First-principles data

With LDA, we obtain for bcc Fe (Im-3m) a unit cell volume of 21.21 Å³ and a number of atoms in the cell of 2.

Calculations on CrHfCN (Cm) with MACE-MPA-0 (machine-learned potential) yield a volume of the conventional unit cell of 79.99 Å³ and a number of formula units Z of 2.

With HSEsol, we obtain for B2 NiMn (Pm-3m) a volume of the conventional unit cell of 24.96 Å³ and a number of atoms in the cell of 2.

Calculations on Ag2Mo2O7 (P-1) with r2SCAN+D4 yield a volume of the conventional unit cell of 286.4 Å³ and a number of atoms in the cell of 22.

With MACE-MPA-0 (machine-learned potential), we obtain for ordered Mg0.25Cd0.25Zn0.5O (Ima2) a unit-cell volume (32 atoms) of 451.1 Å³ and a volume per atom of 14.10 Å³.

Calculations on Ta2TiGe3C6 (P3m1) with PET-MAD-S 1.6 (machine-learned potential) yield a conventional cell volume of 155.4 Å³ and a number of formula units Z of 1.

Calculations on scheelite-type ZrSiO4 with r²SCAN yield a unit-cell volume of 236.6 Å³, a number of formula units Z of 4 and a volume per atom of 9.860 Å³.

Calculations on SrCa2NAs (P4/mmm) with HSE06 yield a unit-cell volume of 115.6 Å³ and a number of atoms in the cell of 5.

With r²SCAN, we obtain for Rb2RuI6 (Fm-3m) a unit cell volume of 1448 Å³, a number of formula units Z of 4 and a volume per atom of 40.21 Å³.

Calculations on CsTa3O6(SeO3)2 (P-3m1) with r2SCAN0 yield a volume of the conventional unit cell (Z = 1) of 280.3 Å³.

With r²SCAN, we obtain for Zr3Ti2Ni3 (P6_3/mcm) a volume of the unit cell (16 atoms) of 264.8 Å³.

With r2SCANh, we obtain for LiYCl4 (I41/a) a unit cell volume of 539.8 Å³ and a number of atoms in the cell of 24.